Computed values

osmium diphosphide (010) with a K3OI(110) overlayer was studied in r2SCAN+rVV10 with HSE06 band edges, where its valence-band offset (K3OI minus OsP2) equals 0.89 eV and its conduction-band offset (K3OI minus OsP2) equals 1.87 eV.
Within r2SCAN+rVV10, BaInP (space group Pnma) is found to have a √⟨u²⟩ per Cartesian component for Ba at 0 K of 0.040 angstrom, a √⟨u²⟩ per Cartesian component for In at 0 K of 0.040 angstrom and a √⟨u²⟩ per Cartesian component for P at 0 K of 0.056 angstrom.
Within r²SCAN, Ir3CuGa4 (space group I4/mmm, no. 139) is found to have a small-sphere absorption in water over the 400–700 nm range of 14 μm²/μm³ and a small-sphere absorption in water over the 700–1350 nm range of 4.5 μm²/μm³.
Within GGA-PBEsol, La2RuCo3 (space group P6_3/mmc, no. 194) is found to have an incompressibility of 130 GPa.
TiMoIr6 (space group P-6m2, no. 187) was studied in r²SCAN, where its density of electronic states at ε_F equals 0.44 per eV per atom.
Within r²SCAN, LaMg2H7 (space group P4_12_12, no. 92) is found to have a 298 K rms displacement ⟨u_c²⟩^(1/2) of lanthanum atoms of 0.075 angstrom, an rms thermal displacement of La atoms normal to the c axis at 298 K of 0.072 angstrom, a 298 K rms displacement ⟨u_c²⟩^(1/2) of magnesium atoms of 0.101 angstrom, an rms thermal displacement of Mg atoms normal to the c axis at 298 K of 0.090 angstrom, a 298 K rms displacement ⟨u_c²⟩^(1/2) of hydrogen atoms of 0.154 angstrom and an rms thermal displacement of H atoms normal to the c axis at 298 K of 0.150 angstrom.
GaRhF6 (space group C2/m, no. 12) was studied in r2SCAN+rVV10 shifted to the HSE06 gap, where its RI at 589 nm (along b) equals 1.60, its refractive index at 38° from [001] at a wavelength of 589 nm equals 1.67 and its index of refraction at 52° to the a-axis for a wavelength of 589 nm equals 1.73.
Within r²SCAN, Sc5SnSe4 (space group I4/m, no. 87) is found to have an imaginary part of the interband dielectric function at 3 eV of 7.7 and an imaginary part of the interband dielectric function at 5 eV of 7.3.
BiNiF6 (space group R-3, no. 148) was studied in HSEsol, where its maximum atom-resolved spin moment equals 1.597 μB.
Co2Se3 (space group P2_1/m, no. 11) (ε_[001] = +0.5%, uniaxial) was studied in PBEsol+DMFT, where its largest paramagnetic-state d-shell local moment at long times equals 0.158 μB, its highest instantaneous on-site magnetic moment of the d electrons equals 1.368 μB and its ratio of the quasiparticle effective mass to the band mass equals 1.274.
A statistically disordered mixed crystal of IrSbSTe (Te fraction 0.25) (space group P2_13, no. 198) was studied in r²SCAN, where its mixing energy equals 43.0 meV per atom, its regular-solution coefficient of the mixing energy equals 0.688 eV per shared site, its ρ_calc equals 10.41 g/cm³ and its volume expansion relative to Vegard's rule equals 0.6 %.
Within r²SCAN, YScO3 (space group P63cm) (at 300 K) is found to have a median mean free path of heat-carrying phonons of 69 nm, a median v_g of heat-carrying phonons of 3.9 km s⁻¹ and a median lifetime of the phonons responsible for heat conduction of 18 ps.
Within r2SCAN shifted to the HSE06 gap + SOC, Cs2US2Br4 (space group C2/m) is found to have a refractive index at 28° from [001] at a wavelength of 589 nm of 2.07, a RI at 589 nm (along b) of 2.08 and an index of refraction at 30° to the a-axis for a wavelength of 589 nm of 2.32.
brannerite-type MgV2O6 (space group C2/m, no. 12) was studied in DFT-LDA, where its computed minimum direct band gap equals 2.57 eV.
MgV6O5F19 (space group P1, no. 1) was studied in r2SCAN+U+rVV10, where its V_zz at the Mg nucleus equals 0.55 ×10²¹ V/m², its EFG asymmetry (Mg) equals 0.15, its magnitude of e²qQ/h at the Mg site equals 2.63 MHz and its maximum magnesium nuclear quadrupole resonance (NQR) frequency equals 0.787 MHz.
A missing Ge atom in clinopyroxene CaMgGe2O6 (optimal growth conditions for forming the defect) was studied in r2SCAN with HSE06 band edges, where its midgap formation energy equals 4.74 eV.
C10H11CrNO2 (space group P21/m) was studied in r2SCAN+rVV10, where its C46 equals -0.2 GPa.
Li2P3 (space group C2/m, no. 12) was studied in r²SCAN, where its hull distance equals 8 meV per atom, its cohesive energy equals 3.18 eV atom⁻¹ and its ρ_calc equals 2.05 g/cm³.
Ce3Al (space group P6_3/mmc, no. 194) was studied in r²SCAN (remark: the magnetic order is undecided), where its maximum magnetic moment on an individual atom equals 0.79 μB, its magnetization equals 0.00 T, its absolute spin polarisation at the Fermi level equals 0.00 % and its lowest energy among non-FM spin configurations, referenced to FM equals -1 meV per magnetic atom.
InCl3 (space group C2/m, no. 12) was studied in r2SCANh, where its computed minimum direct band gap equals 5.12 eV.
Within GGA-PBEsol, In6P2As3Sb (space group P3m1) (remark: without LO-TO splitting) is found to have a highest optical phonon frequency at Γ of 310 cm-1.
Ni2Pd9Bi (space group P4/mmm, no. 123) was studied in r²SCAN, where its absolute value of the spin moment μ_S at the Ni site (SOC included) equals 1.19 μB and its net spin moment μ_S from a spin-orbit calculation equals 3.95 μB per formula unit.
La2Mg16Al (space group R3m, no. 160) was studied in r²SCAN, where its hyperbolic window width equals 0.00 eV and its absorptive part ε_2 of the interband dielectric function averaged from 800 to 2500 nm equals 63.
Within r2SCAN+rVV10, copper gallium oxide (01-12) with a gold(100) overlayer (remark: this method failed a lab check: work of separation) is found to have a work of separation (WoS) of 1.16 J/m^2.
RbCr(SeO4)2 (space group P-3, no. 147) was studied in HSE, where its computed band gap equals 4.86 eV.
LaRu2Zn2C (space group P4/mmm, no. 123) was studied in r²SCAN, where its real part of the dielectric function at 633 nm equals 0.98 and its imaginary part of the dielectric function at 633 nm equals 17.
Within r²SCAN, Mg2ZrN2 (space group P-3m1, no. 164) is found to have a phonon energy at 50% accumulation of the 77 K electrical resistivity of 20 meV.
Within HSE, Fe on Si's site in amorphous Si2N2O (mean over sites) (remark: this method missed its lab check in oxides; a learned potential made the glass; only 3 of 6 sites gave a value) is found to have a vertical charge transition level above the VBM, charge -1 to 0 of 0.27 eV and a vertical charge transition level below the CBM, charge -1 to 0 of 4.52 eV.
a-SiO2-CaO (31 mol% CaO, balance SiO2) was studied in r2SCAN+rVV10 (remark: a learned potential made the glass; this method failed its lab check; its conductivities tend to be low), where its Allen–Feldman κ at 600 K equals 0.962 W/m-K.
Within r²SCAN, VSi2 (space group Fddd, no. 70) is found to have a √⟨u²⟩ per Cartesian component for V at 298 K of 0.051 angstrom and a √⟨u²⟩ per Cartesian component for Si at 298 K of 0.063 angstrom.
Mg7NiO8 (space group P4/mmm, no. 123) (temp. 300 K) was studied in r2SCAN+U, where its cubic anharmonicity of the forces at classical thermal amplitudes as a percentage of the harmonic term equals 13 and its percentage contribution of four-phonon processes to the scattering of heat-carrying phonons equals 5.
SrYCuSe2S (space group Cmcm, no. 63) (temp. 300 K) was studied in r²SCAN, where its median mean free path of heat-carrying phonons equals 18 nm, its median v_g of heat-carrying phonons equals 2.1 km s⁻¹ and its median lifetime of the phonons responsible for heat conduction equals 9.2 ps.